Computed values

Sc5Si3(0001) [P6_3/mcm]/ZnS(0001)A [P6_3mc] [4H polytype] interface by r²SCAN+rVV10 => shortest nearest-neighbour distance across the interface 2.49 Å, interface dipole Δ -2.85 eV
Pt2Si(112) [I4/mmm]/SrHCl(001) [P4/nmm] interface by r²SCAN+rVV10 => shortest nearest-neighbour distance across the interface 3.01 Å, interface dipole Δ 0.32 eV
YbPd(111) [Pm-3m]/CdSe(10-10) [P6_3mc] interface by r²SCAN+rVV10 => shortest nearest-neighbour distance across the interface 2.65 Å
TiO2(100) [P4_2/mnm]/BiAlO3(11-20) [R3c] interface by r²SCAN+rVV10 => shortest nearest-neighbour distance across the interface 1.87 Å
LaGa2(10-12) [P6/mmm]/Cu2ZnSiTe4(001) [I-42m] interface by r²SCAN+rVV10 => shortest nearest-neighbour distance across the interface 2.37 Å, interface dipole Δ -1.57 eV
I-42d SiO2(101) on R-3m Ba3P2O8(0001) by r²SCAN+rVV10 => shortest nearest-neighbour distance across the interface 2.73 Å
LaZn5(10-10) [P6/mmm]/Co2Al9(101) [P2_1/c] interface by r²SCAN+rVV10 => shortest nearest-neighbour distance across the interface 2.40 Å
TaB2(10-11) [P6/mmm]/GeTe(100) [Fm-3m] interface by r²SCAN+rVV10 => shortest nearest-neighbour distance across the interface 2.21 Å, interface dipole Δ 0.10 eV
W(111) [Im-3m]/Ba4Sb2O(001) [I4/mmm] interface by r²SCAN+rVV10 => shortest nearest-neighbour distance across the interface 2.89 Å, interface dipole Δ 1.81 eV
Si3Ge(110) [P-4m2] [diamond structure (100)]/ZnGeAs2(100) [I-42d] interface, fit 2 by r²SCAN+rVV10 => smallest atom-to-atom distance between the two slabs 2.33 Å
Ti5Si4(001) [P4_12_12]/AgSbF6(100) [Ia-3] interface by r²SCAN+rVV10 => shortest nearest-neighbour distance across the interface 1.90 Å, interface dipole Δ -1.38 eV
C(0001) [P6_3/mmc]/CsN3(100) [I4/mcm] interface by r²SCAN+rVV10 => shortest nearest-neighbour distance across the interface 3.04 Å, interface dipole Δ -0.233 eV
Cs(100) [Im-3m]/MgO(100) [Fm-3m] interface by r²SCAN+rVV10 => shortest nearest-neighbour distance across the interface 3.31 Å, interface dipole Δ 0.288 eV
Pm-3m YAg(111) on R-3c Ga2O3(0001) by r²SCAN+rVV10 => shortest nearest-neighbour distance across the interface 2.30 Å, interface dipole Δ -1.19 eV
R-3m Sr3P2O8(01-12) on P3221 SiO2(10-10), fit 2 by r²SCAN+rVV10 => shortest nearest-neighbour distance across the interface 1.66 Å
Li(110) [Im-3m]/In6S7(001) [P2_1/m] interface by r²SCAN+rVV10 => shortest nearest-neighbour distance across the interface 2.21 Å, interface dipole Δ -1.58 eV
MoP(0001) [P-6m2]/PbTi3O7(001) [P2_1/m] interface by r²SCAN+rVV10 => shortest nearest-neighbour distance across the interface 1.96 Å, interface dipole Δ -0.289 eV
CoPt(001) [P4/mmm]/CdSe(100) [F-43m] interface by r²SCAN+rVV10 => shortest nearest-neighbour distance across the interface 2.40 Å, interface dipole Δ -1.73 eV
CoGa3(001) [P4_2/mnm]/RbO(001) [Immm] interface by r²SCAN+rVV10 => shortest nearest-neighbour distance across the interface 3.57 Å, interface dipole Δ 2.81 eV
Fe(100) [Im-3m]/LaYO3(100) [Pnma] interface by r²SCAN+rVV10 => shortest nearest-neighbour distance across the interface 1.93 Å, interface dipole Δ 1.44 eV
Rh(111) [Fm-3m]/ZnPdF6(01-12) [R-3] interface by r²SCAN+rVV10 => shortest nearest-neighbour distance across the interface 1.98 Å, interface dipole Δ -2.43 eV
Cr3C(010) [Pnma]/AgCoO2(0001) [P6_3/mmc] interface by r²SCAN+rVV10 => shortest nearest-neighbour distance across the interface 2.57 Å, interface dipole Δ 0.44 eV
P63/mmc NiSb(0001) on Pbcn W2C(101) by r²SCAN+rVV10 => shortest nearest-neighbour distance across the interface 1.90 Å
Pm-3m TbMg(111) on R-3c ScBO3(10-11) by r²SCAN+rVV10 => shortest nearest-neighbour distance across the interface 2.12 Å, interface dipole Δ 0.43 eV
IrO2(100) [P4_2/mnm]/LaAlO3(10-14) [R-3c] interface by r²SCAN+rVV10 => shortest nearest-neighbour distance across the interface 1.90 Å, interface dipole Δ 1.32 eV
NiGe(001) [Pnma]/NiSi3P4(100) [I-42m] interface by r²SCAN+rVV10 => shortest nearest-neighbour distance across the interface 2.20 Å, interface dipole Δ -0.72 eV
MnPt(101) [P4/mmm]/CaGa4O7(100) [C2/c] interface by r²SCAN+rVV10 => shortest nearest-neighbour distance across the interface 1.88 Å, interface dipole Δ -0.28 eV
Hf2Si(101) [I4/mcm]/ZnSiN2(010) [Pna2_1] interface by r²SCAN+rVV10 => shortest nearest-neighbour distance across the interface 2.08 Å, interface dipole Δ -1.23 eV
ZrGe2(001) [Cmcm]/B4C(010) [Cm] interface, fit 2 by r²SCAN+rVV10 => shortest nearest-neighbour distance across the interface 1.99 Å, interface dipole Δ 0.0229 eV
Fm-3m TaN(100) on Fd-3m Si(100) by r²SCAN+rVV10 => shortest nearest-neighbour distance across the interface 1.82 Å, interface dipole Δ -1.61 eV
BaCu2S2(100) [Pnma]/AsS2(100) [P2_1] interface by r²SCAN+rVV10 => shortest nearest-neighbour distance across the interface 2.18 Å
CaAg(001) [Cmcm]/ZnSe(110) [F-43m] interface by r²SCAN+rVV10 => shortest nearest-neighbour distance across the interface 2.63 Å, interface dipole Δ -1.60 eV